DFT results

| crystal | symmetry | system | method | remark | result |
|---|---|---|---|---|---|
| ZnTlSb | Pnma | - | r²SCAN+rVV10 | - | volume 25 Å^3/atom |
| trigonal magnesium cadmium zinc sulfide (MgCd2Zn3S6) | P3m1 | Cl-for-S substitution (site 3 of 6), 1-in-24 replacement | PET-OMat-S (machine-learned potential) | - | ΔE_sub -0.2 eV |
| tetragonal gold gallium selenide (AuGaSe2) | P42/m | - | LDA | doubtful: it relaxed to a cell whose proportions differ from the given one's by over 8% | orientationally averaged effective hole mass (harmonic average) 0.518 m_0 |
| YScPdAu | Amm2 | - | r²SCAN | - | stiffness coefficient c44 18.5 GPa; stiffness coefficient c55 31.8 GPa; stiffness coefficient c66 44.6 GPa |
| HfOsSi | Ima2 | - | r²SCAN | - | formation energy per atom -0.9 eV atom⁻¹ |
| monoclinic Ba2GeO4 (barium orthogermanate) | P21/c | Cl-for-O substitution, Wyckoff site 4e at 0.3, 0.51, 0.07, growth conditions giving the lowest defect formation energy | r²SCAN with HSE06 band edges | - | formation energy in the 0 charge state with the Fermi level at the valence band maximum 3.34 eV; formation energy in the -1 charge state with the Fermi level at the valence band maximum 7.36 eV |
| cubic calcium rhodium germanide (CaRhGe3) | Pm-3n | (211) slab | GGA-PBEsol | - | E_surf 1.1 J m⁻² |
| monoclinic potassium thallium neptunium telluride (K3TlNp2Te6) | C2/m | - | r²SCAN+rVV10 | - | net magnetization 0.0 μ_B/atom |
| PoSe2 | P-3m1 | temperature: 600, bands: hse06, carriers: holes, doping: 19 | strained cells' levels (r²SCAN, without spin-orbit coupling) | - | hole deformation potential 3.0 eV |
| orthorhombic CoRh2Pt6 intermetallic | Fmmm | - | r²SCAN | - | DOS at the Fermi level (SOC included) 0.96 per eV per atom; E_coh with spin-orbit coupling 5.19 eV atom⁻¹ |
| tetragonal ScPtPd2 intermetallic | P4/mmm | under an applied pressure of 10 GPa | MACE-MPA-0 (machine-learned potential) | - | frequency of the lowest Γ-point optical mode (negative values denote imaginary frequencies) 126.4 cm-1 |
| Y2CoSn2 | C2/m | - | r²SCAN | - | formation energy per atom -0.6 eV atom⁻¹ |